Simulation summary

1. Ti(SeO3)2 (space group P21/c), holes: r2SCAN with spin–orbit coupling S at carrier concentration 1e+18 cm⁻³ and T = 900 K 862 uV/K, S at carrier concentration 1e+19 cm⁻³ and T = 900 K 664 uV/K, S at carrier concentration 1e+20 cm⁻³ and T = 900 K 465 uV/K, S at carrier concentration 1e+21 cm⁻³ and T = 900 K 267 uV/K